Calculated properties

r2SCAN+rVV10 run on monoclinic Cu6Sn5 finished: energy required to separate the solid into free neutral atoms = 3.84 eV atom⁻¹
r2SCAN meta-GGA run on cubic TlMnCl3 finished: energy required to separate the solid into free neutral atoms = 3.31 eV atom⁻¹
r2SCAN meta-GGA run on BaSn2S5 (Pccn) finished: energy required to separate the solid into free neutral atoms = 3.93 eV atom⁻¹
r2SCAN+rVV10 run on Fe2P-type Pt2Ge finished: energy required to separate the solid into free neutral atoms = 5.80 eV atom⁻¹